According to DFT-r2SCAN, monoclinic Ag₆S₂F (C2/m, No. 12) has an E_above_hull of 64 meV per atom, an energy of cohesion of 2.97 eV/atom, an electronic density of states at the Fermi level N(E_F) of 0.12 per eV per atom, an unrenormalised electronic heat capacity coefficient of 2.52 mJ/(mol K²) and a mass per unit volume of 7.89 g/cm^3.

At the DFT-r2SCAN level, rhombohedral Bi₃Al₈Sr₁₄ (R3̄, No. 148) shows an E_above_hull of 0.0 meV per atom, an energy of cohesion of 2.95 eV/atom, an electronic density of states at the Fermi level N(E_F) of 0.30 per eV per atom, an unrenormalised electronic heat capacity coefficient of 17.5 mJ/(mol K²), a mass per unit volume of 3.94 g/cm^3 and an energy of formation including the spin-orbit interaction of -0.516 eV/atom.

According to DFT-r2SCAN, cubic GaZnRhNi (F4̄3m, No. 216) has an E_above_hull of 34 meV per atom, an energy of cohesion of 4.08 eV/atom, an electronic density of states at the Fermi level N(E_F) of 0.51 per eV per atom, an unrenormalised electronic heat capacity coefficient of 4.80 mJ/(mol K²) and a mass per unit volume of 9.75 g/cm^3.

At the PBEsol+DMFT level, CoNiRu4 (P4/mmm) shows an electronic specific-heat coefficient γ of 23.706 mJ/(mol K²).

According to DFT-r2SCAN, Sc7Cu2Se2 (Imm2) has an E_above_hull of 7 meV per atom, an energy of cohesion of 4.50 eV/atom, an electronic density of states at the Fermi level N(E_F) of 0.70 per eV per atom, an unrenormalised electronic heat capacity coefficient of 18.1 mJ/(mol K²) and a mass per unit volume of 4.47 g/cm^3.

According to DFT-r2SCAN, tetragonal NdNaO₂ (I4₁/amd, No. 141) has an isochoric molar heat capacity at 50 K of 16.8 J/(mol K), an isochoric molar heat capacity at 100 K of 43.2 J/(mol K), an isochoric molar heat capacity at 200 K of 74.0 J/(mol K), an isochoric molar heat capacity at 298 K of 86.0 J/(mol K), an isochoric molar heat capacity at 600 K of 96.0 J/(mol K) and an isochoric molar heat capacity at 1000 K of 98.4 J/(mol K).

According to DFT-r2SCAN, a-Ti₄₀Al₃₅C₂₅ (remark: a learned potential made the glass) has a density of states N(E_F) of 0.50 per eV per atom and a γ_bare of 1.4 ×10⁻⁴ k_B/K per atom.

At the PBEsol+DMFT level, trigonal Al₃Rh₂Pd (P3̄m1, No. 164) shows an electronic specific-heat coefficient γ of 8.454 mJ/(mol K²).

At the DFT-r2SCAN level, monoclinic GaPt₂Ca₂ (C2/c, No. 15) shows an isochoric molar heat capacity at 50 K of 47.0 J/(mol K), an isochoric molar heat capacity at 100 K of 90.0 J/(mol K), an isochoric molar heat capacity at 200 K of 114.0 J/(mol K), an isochoric molar heat capacity at 298 K of 119.5 J/(mol K), an isochoric molar heat capacity at 600 K of 123.5 J/(mol K) and an isochoric molar heat capacity at 1000 K of 124.5 J/(mol K).

At the DFT-r2SCAN level, tetragonal UCTe (P4/nmm, No. 129) shows an E_above_hull of 227 meV per atom, an energy of cohesion of 5.64 eV/atom, an electronic density of states at the Fermi level N(E_F) of 0.03 per eV per atom, an unrenormalised electronic heat capacity coefficient of 0.21 mJ/(mol K²), a mass per unit volume of 9.87 g/cm^3 and an energy of formation including the spin-orbit interaction of -0.587 eV/atom.

According to PBEsol+DMFT, orthorhombic Co₄Ir₂MoNb (Amm2, No. 38) has an electronic specific-heat coefficient γ of 24.720 mJ/(mol K²).

According to PBEsol+DMFT, CoCu (P4/nmm) (at 10 GPa) has an electronic specific-heat coefficient γ of 25.20 mJ/(mol K²).